Compound, Symmetry, Functional, Result
AlB2-type NbB2, P6/mmm, LDA, conventional cell volume (3 atoms) 26.67 Å³
Ba4InO, I4_1/a, r²SCAN+rVV10, volume of the unit cell 1041 Å³; number of formula units Z 4
Cd5SeTe4, I4/mmm, SevenNet-l3i5 (machine-learned potential), volume of the unit cell 557.7 Å³; number of formula units Z 2
ScPdGaAl4, P4/mmm, revTPSS, cell volume V 118.1 Å³; number of formula units Z 1
Mg6AlGe, P4/mmm, OFR2, cell volume (8 atoms) 157.8 Å³
RuMo2IrSi8, Cmmm, PBEsol, conventional cell volume (Z = 2) 360.7 Å³
Zn4Cu3, I4/mmm, PBEsol, unit cell volume (Z = 2) 176.1 Å³; volume per atom 12.58 Å³
CuHgInTe3, I-42d, r2SCAN, volume of the conventional unit cell 1534 Å³; number of formula units Z 8
Na2AgTlBr6, R3, r²SCAN+SOC, "cell volume V (hexagonal axes, 30 atoms) 887.3 Å³"
Ce2Ru3Ge5, Ibam, r2SCAN, unit-cell volume (Z = 4) 728.0 Å³; volume per atom 18.20 Å³
AsI3, R-3, LDA, "conventional cell volume (hexagonal axes, 24 atoms) 821.2 Å³"
BiFeS3, R3m, SevenNet-0 (machine-learned potential), unit cell volume (hexagonal axes) 286.9 Å³; number of formula units Z 3; volume per atom 19.12 Å³
Y2Au2Hg3, C2/m, PET-MAD-S 1.6 (machine-learned potential), cell volume V 319.9 Å³; number of formula units Z 2
α-NaOH, Cmcm, r²SCAN+rVV10, conventional cell volume (Z = 4) 122.5 Å³; volume per atom 10.21 Å³
Y3Pt2, P-3m1, r2SCAN, cell volume 123.2 Å³; number of formula units Z 1; volume per atom 24.64 Å³
KLaTi2O6, C2/m, HSE06, volume of the conventional unit cell 336.3 Å³; number of atoms in the cell 20
YNi2B, P6_222, r2SCAN, unit cell volume (12 atoms) 160.7 Å³
zinc-blende HgSe, -, PBEsol, conventional cell volume (Z = 4) 230.7 Å³; volume per atom 28.84 Å³
ordered Si0.125Ge0.875, P-43m, PET-OMAD-S (machine-learned potential), cell volume V (8 atoms) 179.0 Å³; volume per atom 22.38 Å³
Ti2Nb4Hg4Al2C3, R-3m, r²SCAN+rVV10, volume of the unit cell (hexagonal axes) 714.6 Å³; number of atoms in the cell 45
HfTiCu, P4/nmm, PET-MAD-S 1.6 (machine-learned potential), volume of the unit cell (Z = 2) 100.7 Å³
Ca2Mg4AsBi3, P3m1, r2SCAN, unit-cell volume 283.0 Å³; number of formula units Z 1; volume per atom 28.30 Å³
MoW3Ir2Ni2, Fmm2, PBEsol, unit cell volume 443.8 Å³; number of atoms in the cell 32; volume per atom 13.87 Å³
CaMg3Cl8, C2/m, r²SCAN+rVV10, unit cell volume 563.2 Å³; number of formula units Z 2
BaCu3Ga5, R-3m, r2SCAN, "volume of the unit cell (hexagonal axes, Z = 6) 976.3 Å³"
high-cristobalite AlPO4, -, PET-OMAD-S (machine-learned potential), volume of the unit cell (24 atoms) 426.9 Å³; volume per atom 17.79 Å³
Ba4Y2ScInSe10, Cm, r2SCAN, conventional cell volume 1076 Å³; number of atoms in the cell 36
CsCl-type CsBr, Pm-3m, PBEsol, unit cell volume 76.59 Å³; number of atoms in the cell 2
FrAgSnCl6, P312, PET-MAD-S 1.6+D3(BJ) (machine-learned potential), volume of the unit cell (Z = 1) 307.1 Å³
YPd5Se, P4/mmm, MACE-MPA-0 (machine-learned potential), cell volume (Z = 1) 124.8 Å³; volume per atom 17.83 Å³
HfTiS4, Pmmn, PBE, unit cell volume 283.3 Å³; number of formula units Z 2; volume per atom 23.60 Å³
Mg7Se5Te2, R3m, PET-OMat-S (machine-learned potential), unit cell volume (hexagonal axes) 1218 Å³; number of atoms in the cell 42